Computed values

Within r2SCAN+SOC, Nb5V(110) (C2/m) (12.2 Å thick) (remark: doubtful: it includes the strain energy of another functional's geometry) is found to have an E_surf of 2.47 J/m².
Within r2SCAN + spin-orbit coupling, valence-band holes in alpha-CuAlCl4 (remark: The holes are so heavy that they may hop rather than move in bands, which the calculation assumes) is found to have a largest ratio of power factor to scattering time at 300 K of 3.0 ×10¹⁰ W/(m K² s), a largest ratio of power factor to scattering time at 600 K of 3.9 ×10¹⁰ W/(m K² s) and a largest ratio of power factor to scattering time at 900 K of 3.5 ×10¹⁰ W/(m K² s).
ZrTiCuIn (P4mm) was studied in r²SCAN, where its EFG Vzz (In) equals -8.67 ×10²¹ V/m², its In-site field-gradient asymmetry parameter equals 0.00, its magnitude of e²qQ/h at the In site equals 162 MHz and its position of the highest-frequency peak in the indium NQR spectrum equals 27.0 MHz.
NaPtF6 (R-3) was studied in r²SCAN, where its total magnetic moment per atom equals 0.12 Bohr magnetons per atom.
Within r²SCAN, Rb3BiSb2O6 (P-3m1) is found to have an energy offset between the first and second valence bands of 1.32 eV.
TiNbSi2 (Immm) was studied in OFR2 (remark: doubtful: it includes the strain energy of another functional's geometry), where its enthalpy of formation equals -0.44 eV atom⁻¹.
CsAgVBr6 (C2) was studied in r2SCAN+U+rVV10, where its enthalpy of formation equals -0.99 eV atom⁻¹.
ZrRuCoGe (F-43m) was studied in r2SCAN-L, where its enthalpy of formation equals -0.44 eV atom⁻¹.
Mo3PtN (Pm-3m) was studied in r²SCAN, where its ħω_p equals 5.66 eV, its rms electron group velocity at EF equals 4.85 ×10⁵ m/s and its ρ0 × λ equals 7.73 ×10⁻¹⁶ Ω m².
Hf8Co3Cu (C222) was studied in r2SCAN + spin-orbit coupling, where its magneto-crystalline anisotropy energy density K_MCA equals 0.35 MJ/m³, its E_MAE equals 0.16 meV per magnetic atom and its spin contribution to the magnetization equals 0.05 T.
L12 Pt3Ag (Pm-3m) was studied in r²SCAN, where its mean Pt Bader volume equals 16.4 Å^3 and its mean Ag Bader volume equals 13.3 Å^3.
Y4AsTeSe2 (P2/m) was studied in r2SCAN+rVV10, where its centroid of the occupied Te 5s PDOS (EF = 0) equals -12.91 eV, its Te 5p electron count per atom (filled states) equals 4.5, its centroid of the occupied Te 5p PDOS (EF = 0) equals -4.50 eV, its Se 4p electron count per atom (filled states) equals 4.6 and its centroid of the occupied Se 4p PDOS (EF = 0) equals -5.11 eV.